First-principles data

AgFeSi2O6 (space group C2/c) was studied in PBE+U, where its unit cell volume (40 atoms) equals 461.2 Å³.
Within PET-OMat-S (machine-learned potential), ordered PbTe0.5S0.5 (space group P4/mmm) is found to have a unit cell volume (4 atoms) of 126.2 Å³.
BaAgAuS2 (space group Cmme) was studied in r²SCAN+SOC, where its unit cell volume equals 466.2 Å³, its number of formula units Z equals 4 and its volume per atom equals 23.31 Å³.
Within r²SCAN+rVV10, Rb2ScUSe4 (space group P2/m) is found to have a unit cell volume of 236.9 Å³ and a number of atoms in the cell of 8.
HgCd2S2Se (space group R3m) was studied in PET-OMAD-S (machine-learned potential), where its unit cell volume (hexagonal axes) equals 468.6 Å³ and its number of formula units Z equals 3.
BaIn2P2 (space group P21/m) was studied in r²SCAN+rVV10, where its unit cell volume equals 544.8 Å³ and its number of formula units Z equals 4.
BeMgSe2 (space group C2) was studied in PBEsol, where its unit cell volume equals 169.4 Å³, its number of formula units Z equals 2 and its volume per atom equals 21.18 Å³.
Within HISS+SOC, Na2CdSnTe4 (space group I-4) is found to have a unit cell volume of 610.9 Å³, a number of atoms in the cell of 16 and a volume per atom of 38.18 Å³.
delta-AuSn (space group P63/mmc) was studied in r2SCAN, where its unit cell volume (4 atoms) equals 91.43 Å³.
YCo4B (space group P6/mmm) was studied in r2SCAN, where its unit cell volume (Z = 2) equals 147.7 Å³.
Within rigid-ion Morse (force field), CrFeO3 (space group R32) is found to have a unit cell volume (hexagonal axes, 30 atoms) of 290.1 Å³ and a volume per atom of 9.669 Å³.
Zn3CrO6 (space group P-1) was studied in r²SCAN+rVV10, where its unit cell volume equals 226.8 Å³ and its number of atoms in the cell equals 20.
Within PBEsol, Sr3N2 (strontium nitride) (space group R-3c) is found to have a unit cell volume (hexagonal axes, Z = 6) of 658.5 Å³ and a volume per atom of 21.95 Å³.
TaV2C2 (space group R-3m) was studied in r2SCAN, where its unit cell volume (hexagonal axes) equals 166.5 Å³ and its number of atoms in the cell equals 15.
Within r2SCAN, RaCe2CoS5 (space group I4/mcm) is found to have a unit cell volume of 861.8 Å³, a number of atoms in the cell of 36 and a volume per atom of 23.94 Å³.
Within PET-OMat-S (machine-learned potential), Sr10As5ClBr4 (space group R-3m) is found to have a unit cell volume (hexagonal axes) of 2014 Å³ and a number of formula units Z of 3.
Within RPBE, delafossite AgCoO2 (space group R-3m) is found to have a unit cell volume (hexagonal axes) of 136.2 Å³ and a number of atoms in the cell of 12.
Within PBEsol, In2Al3GaP4As2 (space group C2) is found to have a unit cell volume of 545.4 Å³ and a number of formula units Z of 2.
Within r2SCAN, TaMoBC (space group Cmcm) is found to have a unit cell volume of 171.5 Å³ and a number of formula units Z of 4.
Within revTPSS, B2 ScPt (space group Pm-3m) is found to have a unit cell volume of 34.92 Å³ and a number of atoms in the cell of 2.
Within r2SCAN, Ba2Sc2O2Te3 (space group C2/m) is found to have a unit cell volume (18 atoms) of 486.1 Å³.
Within PET-OMAD-S (machine-learned potential), CdLi4As2 (space group R-3m) is found to have a unit cell volume (hexagonal axes) of 350.1 Å³ and a number of atoms in the cell of 21.
Within r²SCAN+U, HgCd2PuO6 (space group P1) is found to have a unit cell volume of 148.8 Å³ and a number of atoms in the cell of 10.
Y5Sc3Bi6As2 (space group R-3m) was studied in PBEsol, where its unit cell volume (hexagonal axes, 48 atoms) equals 1310 Å³.